Simulation summary

Cd5SeTe4 (space group I-4m2) / r2SCAN / unit cell volume 678.2 Å³ / number of formula units Z 2 / volume per atom 33.91 Å³
Ge2HfN4 (space group Cc) / PET-OMat-S (machine-learned potential) / unit cell volume 337.2 Å³ / number of atoms in the cell 28
sodium platinum hydride NaPtH<sub>3</sub> (space group Cmcm, #63) / r2SCAN / unit cell volume (Z = 4) 205.8 Å³
calcium thallium oxide CaTl<sub>5</sub>O<sub>2</sub> (space group R-3m, #166) / r2SCAN / unit cell volume (hexagonal axes, Z = 3) 571.7 Å³
titanium iron copper antimonide Ti<sub>2</sub>Fe<sub>2</sub>CuSb<sub>2</sub> (space group R3m, #160) / r2SCAN / unit cell volume (hexagonal axes, 21 atoms) 332.8 Å³ / volume per atom 15.85 Å³
PdNiGaAs (space group Pmn21) / r2SCAN / unit cell volume (Z = 2) 119.2 Å³ / volume per atom 14.90 Å³
PtNiGeSi (space group P2<sub>1</sub>/m, #11) / PET-OMAD-S (machine-learned potential) / unit cell volume (Z = 2) 112.2 Å³
SrCO<sub>3</sub> (space group R3m, #160) / r2SCAN / unit cell volume (hexagonal axes, Z = 3) 192.4 Å³
calcium platinum boride Ca<sub>2</sub>Pt<sub>9</sub>B<sub>6</sub> (space group R-3m, #166) / r2SCAN / unit cell volume (hexagonal axes, 51 atoms) 765.0 Å³
cadmium telluride CdTe / r2SCAN / unit cell volume (Z = 4) 279.6 Å³
sodium molybdenum oxide Na<sub>2</sub>MoO<sub>4</sub> (space group Fd-3m, #227) / PBE / unit cell volume 783.4 Å³ / number of atoms in the cell 56
cobalt iodide CoI<sub>2</sub> (space group C2, #5) / r²SCAN+U / unit cell volume 2452 Å³ / number of atoms in the cell 36
Cu-In compound Cu<sub>2</sub>In (space group R3m, #160) / PET-OMAD-S (machine-learned potential) / unit cell volume (hexagonal axes) 136.7 Å³ / number of atoms in the cell 9 / volume per atom 15.19 Å³
zinc-blende GaSb (space group F-43m) / PET-OMat-S+D3(BJ) (machine-learned potential) / unit cell volume 230.3 Å³ / number of formula units Z 4
Na2FeAlO4 (space group I-4) / r²SCAN+U / unit cell volume (16 atoms) 205.1 Å³ / volume per atom 12.82 Å³
ordered W<sub>1.5</sub>Mo<sub>0.5</sub>Si (space group Fmm2, #42) / r2SCAN / unit cell volume 346.6 Å³ / number of atoms in the cell 24 / volume per atom 14.44 Å³
HfNbN2 (space group P-6m2) / PET-OMat-S (machine-learned potential) / unit cell volume 45.02 Å³ / number of atoms in the cell 4 / volume per atom 11.26 Å³
ordered SnS<sub>0.5</sub>Se<sub>0.5</sub> (space group R-3m, #166) / PET-OMat-S (machine-learned potential) / unit cell volume (hexagonal axes) 316.4 Å³ / number of atoms in the cell 12
sodium neodymium holmium selenide Na<sub>3</sub>Nd<sub>2</sub>HoSe<sub>6</sub> (space group C2/m, #12) / r²SCAN+rVV10 / unit cell volume 628.3 Å³ / number of atoms in the cell 24
Nb-Al compound NbAl (space group Cmmm, #65) / PET-OMat-S (machine-learned potential) / unit cell volume 67.82 Å³ / number of atoms in the cell 4
platinum palladium telluride PtPdTe<sub>4</sub> (space group P2<sub>1</sub>/c, #14) / rev-vdW-DF2 / unit cell volume (12 atoms) 294.5 Å³ / volume per atom 24.54 Å³
bcc Ti / PBEsol / unit cell volume 33.08 Å³ / number of atoms in the cell 2
TiSi<sub>7</sub>C<sub>8</sub> (space group P3m1, #156) / PET-MAD-S 1.6 (machine-learned potential) / unit cell volume 170.9 Å³ / number of formula units Z 1
platinum selenide Pt<sub>5</sub>Se<sub>4</sub> (space group P2<sub>1</sub>/c, #14) / MACE-MPA-0 (a learned potential that was trained on PBE), at its own relaxed structure and not DFT's / unit cell volume 346.5 Å³ / number of atoms in the cell 18 / volume per atom 19.25 Å³